At the r²SCAN level, interstitial N in Y4Si3 (I-43d) shows a N–host binding energy for a single guest atom of 1.07 eV, an excess volume of the cell with one added N atom over the pristine cell of 6.9 Å3 and a Δμ_tot of the cell upon incorporation of a single N atom of 0.00 μB.